First-principles data

Compound & Space group & Theory & Magnetic moment per formula unit [μB] \\
\hline
AlMo3O6 & P1 & r²SCAN & 0.00 \\
CsPbScSe3 & Cmcm & r2SCAN+rVV10 & 0.00 \\